First-principles data

compound; space group; method; R at λ = 450 nm [%]; R at λ = 550 nm [%]; R at λ = 633 nm [%]; R at λ = 650 nm [%]
Mg2Pt5Si; No. 55; r2SCAN; 59; 63; 67; 67
Sr2CoN; No. 123; r2SCAN+rVV10; 44; 43; 37; 35
FeCoP; P-62m; r2SCAN; 53; 54; 53; 52
Au3Zn2In2; No. 12; r2SCAN; 67; 73; 76; 76
MoIr2Zn; P4/mmm; r2SCAN; 58; 65; 64; 64
Sr3Rh2O7; No. 139; r2SCAN; 24; 27; 25; 23
FePdAu2; No. 123; r2SCAN; 61; 59; 61; 61
PtRhTe3; No. 166; r2SCAN+rVV10; 59; 56; 54; 54
ZrTi2InC; P4/mmm; r2SCAN; 56; 53; 48; 46
CaFeCuC; No. 129; r2SCAN; 45; 44; 50; 51
MgZn2In; No. 123; r2SCAN; 86; 89; 87; 86
TiTaTe4; No. 12; r2SCAN+rVV10; 33; 30; 36; 38